HSE06 hybrid DFT predicts that cubic rubidium chromium hydride (Rb3CrH6) (Fm-3m) has a calculated band gap of 4.8 eV.
In experiments on LaMnAsO (P4/nmm), the band gap is 1.1 eV (ZrCuSiAs type, approximate value). HSE06 hybrid DFT gives ZrCuSiAs-type LaMnAsO (P4/nmm) a calculated band gap of 1.7 eV.
Measurements on HfSrO3 (cubic perovskite, Pm-3m) find a band gap of 6.1 eV. HSE06 hybrid DFT gives tetragonal HfSrO3 a calculated band gap of 5.7 eV.
r2SCAN meta-GGA gives tetragonal yttrium silver oxide (Y3AgO) (P4/mbm) (on the lattice of Y3CuO) a calculated band gap of 0.0 eV.
GW (G0W0@HSE06) predicts that tetragonal potassium cadmium indium selenide (KCd2InSe4) (I-42m) has a calculated band gap of 1.9 eV.
HSE06 hybrid DFT gives rhombohedral RbCmPo2 (R-3m) a calculated band gap of 1.8 eV.
HSE06 hybrid DFT gives monoclinic Mn-Ru-Co compound MnRu2Co3 (C2/m) a calculated band gap of 0.0 eV.
r2SCAN meta-GGA gives hexagonal chromium boride (Cr8B) (P63mc) a calculated band gap of 0.2 eV.
r2SCAN meta-GGA gives trigonal strontium aluminum oxide (Sr2Al2O5) (P-3m1) a calculated band gap of 2.5 eV.
HSE06 hybrid DFT gives monoclinic C12H4Cl4S4 (P21/c) a calculated band gap of 3.2 eV.
HSE06 hybrid DFT gives RuO4 (P-43n) a calculated band gap of 3.6 eV.
DD-RSH-CAM gives trigonal magnesium titanium sulfide (Mg2TiS4) (P-3m1) a calculated band gap of 2.9 eV.